DFT results

r2SCAN+rVV10 run on trigonal ZrS2(0001) on trigonal SrMg2Bi2(0001) finished: interface separation energy = 0.576 J m-2, d_min (film–substrate) = 2.58 Å, dipole potential step across the interface = 1.53 eV
HSE06 run on indium fluoride [R-3c] finished: formation energy per atom = -2.7 eV atom⁻¹ [experiment: formation enthalpy = -1189.9 kJ/mol (298 K)]